DFT results

At the r2SCAN+rVV10 level, CsScI3 (P63/mmc, No. 194) shows a unit cell volume of 398.5 Å³, a number of formula units Z of 2 and a volume per atom of 39.85 Å³. According to DFT-HSE06, half-Heusler LiMgBi has a conventional cell volume (12 atoms) of 310.0 Å³. According to DFT-PBEsol, body-centered cubic tin has a conventional cell volume (2 atoms) of 52.24 Å³. According to PET-OMAD-S (machine-learned potential), Ti4C2SbP (P-6m2, No. 187) has a conventional cell volume (Z = 1) of 106.6 Å³. At the r2SCAN+rVV10 level, beryllium hydroxide (I-43m, No. 217) shows a unit cell volume (60 atoms) of 604.2 Å³ and a volume per atom of 10.07 Å³. At the MACE-MPA-0 (machine-learned potential) level, BeMgSe2 (P-4m2, No. 115) shows a unit-cell volume (4 atoms) of 88.10 Å³ and a volume per atom of 22.02 Å³. At the DFT-PBEsol level, Ti2SeS (P-3m1, No. 164) shows a unit-cell volume of 245.7 Å³ and a number of formula units Z of 4. According to DFT-PBEsol, Si3Ge3N8 (P-6, No. 174) has a volume of the unit cell of 159.1 Å³, a number of formula units Z of 1 and a volume per atom of 11.37 Å³. According to vdW-DF3-opt2, Ir6SiGe (I-42m, No. 121) has a unit cell volume of 225.8 Å³ and a number of atoms in the cell of 16. At the r2SCAN+rVV10 level, RuOF3 (P42/mnm, No. 136) shows a unit cell volume (Z = 4) of 245.6 Å³. At the DFT-HSE06 level, LaW2Al4 (I4/mmm, No. 139) shows a unit cell volume of 250.4 Å³ and a number of atoms in the cell of 14. At the DFT-PBEsol level, V2AgO6 (P-1, No. 2) shows a volume of the conventional unit cell (9 atoms) of 120.5 Å³. At the PET-MAD-S 1.6 (machine-learned potential) level, barium cyanamide (C2/m, No. 12) shows a volume of the unit cell of 164.6 Å³ and a number of formula units Z of 2. According to AM05, Sr2In2O5 (P4/mmm) has a unit cell volume of 139.1 Å³ and a number of formula units Z of 1. At the DFT-PBEsol level, BaCd2Pb2 (I4/mmm, No. 139) shows a unit cell volume (10 atoms) of 304.0 Å³. At the DFT-PBE level, rubidium periodate (I41/a, No. 88) shows a conventional cell volume (24 atoms) of 497.0 Å³.